BeCdSn4Zn2Te8 (space group P-1) by DFT-PBEsol (remark: doubtful: the cell and its end members may not have kept one structure) → CdSn2ZnTe4–BeSn2ZnTe4 mixing energy (C2/m endmembers as reference) 6.653 meV per atom